First-principles data

| Formula | Symmetry | Theory | net magnetic moment μ [μB per atom] |
|---|---|---|---|
| rhombohedral Zr5C3Sb2 | R-3m | r²SCAN | 0.00 |